## Ag2MnInSe4 (space group I-4, No. 82)
r2SCAN+rVV10 results
density of electronic states at εF: 0.40 per eV per atom

## Cu2Au6Ge (space group C2/m, No. 12)
r²SCAN results
density of electronic states at εF: 0.31 per eV per atom

## RbScAu2Sb2 (space group P-3m1, No. 164)
r2SCAN+rVV10 results
density of electronic states at εF: 0.25 per eV per atom

## Y2CuGa2 (space group C2/m, No. 12)
r²SCAN results
density of electronic states at εF: 0.44 per eV per atom

## Sr2AgIn5 (space group Cmcm, No. 63)
r²SCAN results
density of electronic states at εF: 0.39 per eV per atom

## Hf4SiN2 (space group Cmcm, No. 63)
r²SCAN results
density of electronic states at εF: 0.38 per eV per atom

## TiNbAlC (space group P6_3mc, No. 186)
r²SCAN results
density of electronic states at εF: 0.32 per eV per atom

## YScAl4 (space group F-43m, No. 216)
r²SCAN results
density of electronic states at εF: 0.58 per eV per atom